{"compound": "orthorhombic TbGa intermetallic", "space_group": "#63", "method": "DFT (PBE)", "remark": "4f moments left out", "total spin moment per formula unit [μB]": 0.00}
{"compound": "monoclinic MgRh₆Ni intermetallic", "space_group": "#12", "method": "OFR2", "remark": "another spin order may be lower", "total spin moment per formula unit [μB]": 1.13}
{"compound": "monoclinic VPb₂I₆ (vanadium lead iodide)", "space_group": "#12", "method": "r2SCAN meta-GGA", "remark": "another spin order may be lower", "total spin moment per formula unit [μB]": 3.00}
{"compound": "tetragonal Sr₂MnRuO₆ (strontium manganese ruthenium oxide)", "space_group": "#87", "method": "r2SCAN+U", "total spin moment per formula unit [μB]": 0.00}
{"compound": "Fe2Pd3", "space_group": "I4/mmm", "method": "DFT (PBEsol)", "total spin moment per formula unit [μB]": 7.29}
{"compound": "tetragonal MgBeTe₂ (magnesium beryllium telluride)", "space_group": "#122", "method": "r2SCAN meta-GGA", "total spin moment per formula unit [μB]": 0.00}
{"compound": "rock-salt LaAs", "method": "r2SCAN+rVV10", "total spin moment per formula unit [μB]": 0.00}
{"compound": "triclinic RbGdP₂S₆", "space_group": "#2", "method": "r2SCAN+rVV10", "total spin moment per formula unit [μB]": 7.0}
{"compound": "VTcCl6", "space_group": "P-31m", "method": "r2SCAN+U", "total spin moment per formula unit [μB]": 0.00}
{"compound": "orthorhombic MnNiF₄ (manganese nickel fluoride)", "space_group": "#65", "method": "HSE06 hybrid DFT", "total spin moment per formula unit [μB]": 3.0}
{"compound": "orthorhombic Ca₃AsN", "space_group": "#62", "method": "r2SCAN meta-GGA", "total spin moment per formula unit [μB]": 0.00}
{"compound": "Hf6Ti3C2N6", "space_group": "P-31m", "method": "r2SCAN meta-GGA", "total spin moment per formula unit [μB]": 0.00}